Calculated properties

compound	space group	functional	result
spinel Y2ZnSe4	-	r2SCAN	high-frequency dielectric constant ε∞ 6.80
orthorhombic CsLiHfTe3	Cmcm	r2SCAN	high-frequency dielectric constant ε∞ 8.25; min. optical phonon freq. 24 cm⁻¹; ω_max(Γ) with LO–TO splitting 389 cm⁻¹; largest principal Born effective charge of Hf 8.44 e; maximum principal refractive index n_max 3.26
Li2TiSiO5	Pmn21	r2SCAN	high-frequency dielectric constant ε∞ 3.34; min. optical phonon freq. 39 cm⁻¹; ω_max(Γ) with LO–TO splitting 1054 cm⁻¹
orthorhombic Ra2ZrSe4	Pnma	r2SCAN	high-frequency dielectric constant ε∞ 5.34